DFT results

Crystal; Space group; System; Method; Result
ordered Mg₀.₅Zn₀.₅Se; Cm; -; PET-OMat-S (machine-learned potential); "shear modulus (Hill average) 20.69 GPa; Young's modulus (Hill average) 54.50 GPa; highest zone-centre vibration of the computed cell 291.4 cm⁻¹; Poisson's ratio (Hill average) 0.317; longitudinal speed of sound in a polycrystal 4.359 km/s; transverse speed of sound in a polycrystal 2.255 km/s"
AsCl₅; P6₃/mmc; -; DFT-LDA; electron effective mass 0.30 m_e
MgCd4Zn2Te7; Imm2; neutral Te interstitial, 28-atom cell; SCAN0; "computed widest gap near the Fermi level 1.973 eV; computed gap between filled and empty levels 1.973 eV"
In₂Al₂PSb₃; R3m; (0001) plane strained biaxially by -2%; PET-OMat-S (machine-learned potential); volume 29.8 Å³/atom
CdAl₄Sb₄S; R3m; lithium substituting for cadmium, under the most favorable growth conditions for the defect; r²SCAN+rVV10 with HSE06 band edges; "formation energy with Fermi level at valence band top (charge 0) 1.28 eV; formation energy with Fermi level at valence band top (charge -1) 1.33 eV"
Sc₅Ag₄Si₆; Immm; (011)-oriented surface, outermost layer Ag, subsurface Si and, on the other side, outermost layer Si, subsurface Sc; DFT (r2SCAN); "mean surface energy 1.20 J/m²; mean tensile surface stress averaged over directions 1.3 N/m"
wurtzite AlN; P6₃mc; lithium–oxygen complex (Li(Al)–O(N)); DFT (r2SCAN); "lowest energy found relative to the nearest pair (charge -1, 3.08 Å apart) 1.07 eV; lowest energy found relative to the nearest pair (charge -1, 3.64 Å apart) 1.17 eV; lowest energy found relative to the nearest pair (charge -1, 4.37 Å apart) 1.19 eV"
Mo₂Pt; I4₁/amd; -; DFT (r2SCAN); resistivity times mean free path along worst axis 14.1 ×10⁻¹⁶ Ω m²